First-principles data

When Rb2PbUSe4 [P2/m] is calculated with r²SCAN+rVV10, the calculated minimum direct energy gap is 0.92 eV.
We ran r²SCAN on La8Al [No. 139] and found that its ρ × λ (worst axis) is 18.9 ×10⁻¹⁶ Ω m².
When Na4CoPoO6 [No. 13] is calculated with r²SCAN+U, the E above hull is 24 meV atom⁻¹, the D_calc is 5.22 g/cm^3 and the formation energy per atom including spin-orbit coupling is -1.481 eV/atom.
When a dilute Hf solute in V2AlC MAX phase [P63/mmc] is calculated with r²SCAN (remark: it replaces V), the enthalpy of solution at saturation is 0.97 eV and the solute misfit volume is 7.2 Å³ per solute atom.
When TiPt7Ge2 [I4/mmm] is calculated with r²SCAN, the interband part of Im ε(ω) at a photon energy of 3 eV is 23 and the interband part of Im ε(ω) at a photon energy of 5 eV is 8.1.
We ran derived from displacements and Berry phases for the dielectric response (r²SCAN+U) on CrTaO4 [No. 109] and found that its frequency of the softest polar mode is 113 cm⁻¹.
We ran r²SCAN on ZrTiSn [No. 129] and found that its magnon band width is 577 meV.
When ZrTa2P [No. 63] is calculated with r²SCAN, the interband part of Im ε(ω) at a photon energy of 3 eV is 16 and the interband part of Im ε(ω) at a photon energy of 5 eV is 12.
When Cu2NbVO6 [No. 146] (uniaxial strain ∥ [0001]: -3%) is calculated with HSE, the V/N is 10.7 Å3/atom.
When SrZnGeS4 [No. 82] is calculated with HSE, the V/N is 24.1 Å3/atom.
We ran r²SCAN on HfVPt6 [No. 123] and found that its occupation n_5d per Hf atom is 2.9, its centroid of the occupied Hf 5d PDOS (EF = 0) is -4.05 eV, its occupation n_3d per V atom is 3.7, its centroid of the occupied V 3d PDOS (EF = 0) is -2.15 eV, its occupation n_5d per Pt atom is 8.9 and its centroid of the occupied Pt 5d PDOS (EF = 0) is -3.78 eV.
We ran r²SCAN+U on Na2AgPuI6 [No. 146] and found that its E above hull is 29 meV atom⁻¹ and its D_calc is 5.01 g/cm^3.
We ran r²SCAN+rVV10 on La6Sb3As2P [No. 12] and found that its ρ × λ (worst axis) is 251 ×10⁻¹⁶ Ω m².
We ran r²SCAN+rVV10 on TaTe2 [No. 160] and found that its formation energy per atom is -0.41 eV/atom.
We ran r²SCAN on La2Mg12In7 [No. 147] and found that its occupation n_5p per In atom is 3.4 and its centroid of the occupied In 5p PDOS (EF = 0) is -1.97 eV.
When IrO2 [P42/mnm] is calculated with PET-MAD (a learned potential that was trained on r²SCAN), at its own relaxed structure and not DFT's, the formation energy per atom is -0.95 eV/atom. Measurements on IrO2 (P42/mnm) find a formation enthalpy of -241.5 kJ/mol (298 K).
When R-3c AlF3(11-20) on P41212 SiO2(100), fit 3 is calculated with r²SCAN+rVV10, the smallest cross-interface atomic separation is 1.60 Å.
When BaAg2NpBr8 [No. 2] is calculated with r²SCAN+rVV10, the electron band mass is 19.00 m_e.
We ran r²SCAN on Ag2CuPtO4 [No. 10] and found that its V/N is 13.1 Å3/atom.
We ran GGA-PBEsol on InAsO4 [I41/a] (on the lattice of BiAsO4) and found that its average distance from each atom to its closest neighbor is 1.854 Å and its average In-site bond length (8 nearest neighbors) is 2.425 Å.
We ran r²SCAN+rVV10 on PtGeF6 [C2/m] and found that its elastic modulus c44 is 36.1 GPa, its elastic modulus c55 is 16.8 GPa, its elastic modulus c66 is 15.4 GPa, its elastic modulus c15 is -3.0 GPa, its elastic modulus c25 is -13.4 GPa and its elastic modulus c35 is -11.8 GPa.
We ran r²SCAN on Ca2AuGa [No. 11] and found that its reflectivity (450 nm) is 53 %, its reflectivity (550 nm) is 65 %, its reflectivity (633 nm) is 70 % and its reflectivity (650 nm) is 70 %.
We ran r²SCAN on LiAlAs2O7 [No. 5] (T = 600 K) and found that its single-grain lattice thermal conductivity κl (a axis, 100 nm grain) is 2.5 W m-1 K-1, its single-grain lattice thermal conductivity κl (b axis, 100 nm grain) is 2.2 W m-1 K-1 and its κL ∥ c (within one 100 nm grain) is 2.7 W m-1 K-1.
We ran MACE-MPA-0+D3(BJ) (machine-learned potential) on In4Al4NAs7 [No. 160] and found that its lowest zone-centre optic mode frequency (negative when imaginary) is 23.48 cm⁻¹.